Crystal & Symmetry & Method & Remark & Result \\
\hline
AgAu4Sn & F-43m & HSE06 hybrid DFT & - & conventional cell volume (Z = 4) 476.2 Å³; volume per atom 19.84 Å³ \\
Ge$_{2}$SiC$_{3}$ & Cm & PET-OMat-S (machine-learned potential) & - & conventional cell volume 165.9 Å³; number of atoms in the cell 12 \\
WVC$_{2}$ & Pmm2 & HSE06 hybrid DFT & - & conventional cell volume (Z = 1) 38.68 Å³ \\
HfRuRhIn & P-43m & PET-OMAD-S (machine-learned potential) & - & conventional cell volume 259.9 Å³; number of atoms in the cell 16 \\
Mg$_{4}$AuGa & I422 & HSE06 hybrid DFT & - & conventional cell volume (12 atoms) 244.1 Å³; volume per atom 20.34 Å³ \\
SeO$_{2}$ & P2$_{1}$2$_{1}$2$_{1}$ & MACE-MPA-0 (machine-learned potential) & doubtful: it relaxed to a cell whose proportions differ from the given one's by over 8% & conventional cell volume 214.1 Å³; number of atoms in the cell 12 \\
FeZn$_{2}$Al & I$\bar{4}$m2 & r2SCAN meta-GGA & - & conventional cell volume 105.4 Å³; number of atoms in the cell 8 \\
bcc Li & - & DFT (PBE) & - & conventional cell volume 40.68 Å³; number of atoms in the cell 2 \\
ZrPdPt$_{2}$ & P4/mmm & r2SCAN meta-GGA & - & conventional cell volume 64.64 Å³; number of formula units Z 1 \\
Cs$_{2}$TiBrI$_{2}$Cl$_{3}$ & Cm & PET-MAD-S 1.6+D3(BJ) (machine-learned potential) & - & conventional cell volume 628.4 Å³; number of atoms in the cell 18 \\
MgZn$_{3}$Se$_{4}$ & P$\bar{4}$3m & HSE06 hybrid DFT & - & conventional cell volume 191.0 Å³; number of formula units Z 1 \\
V$_{3}$B$_{7}$ & C2/m & r2SCAN meta-GGA & - & conventional cell volume 306.4 Å³; number of formula units Z 4 \\
MgZn$_{3}$Ge$_{2}$Si$_{2}$O$_{12}$ & P1 & MACE-MPA-0+D3(BJ) (machine-learned potential) & - & conventional cell volume 227.6 Å³; number of atoms in the cell 20 \\
In$_{2}$AlGaP$_{2}$Sb$_{2}$ & Pm & SG4 & - & conventional cell volume 213.5 Å³; number of formula units Z 1; volume per atom 26.68 Å³ \\
InAlAsBi & R3m & DFT (PBEsol) & - & conventional cell volume (hexagonal axes, Z = 3) 358.5 Å³ \\
Sc$_{3}$NiAl$_{3}$Si$_{2}$ & P$\bar{6}$2m & r2SCAN meta-GGA & - & conventional cell volume 147.8 Å³; number of formula units Z 1 \\